- Ta6CrGa2 [P-62m]: r²SCAN states at the Fermi level 0.75 per eV per atom